Task: estimate the MS-B86bl result for Cs6RbKAu4P4 (space group Cm) (remark: doubtful: it includes the strain energy of another functional's geometry).
Answer: energy relative to the composition-weighted average of Cs₃KAu₂P₂ and Cs₃RbAu₂P₂ in their Pm forms -0.165 meV per atom